First-principles data

compound & space group & case & method & plasma energy of the free electrons [eV] \\
\hline
2H-niobium(IV) telluride & - & - & r²SCAN, from the optical spectrum & 2.57 \\
MgIn4N5 & I-4 & wavelength: 633, thickness: 10 & r²SCAN+rVV10, from the optical spectrum & 2.62 \\
MnHg2In4Sn2 & P2/m & wavelength: 633, thickness: 10 & r²SCAN, from the optical spectrum & 4.50 \\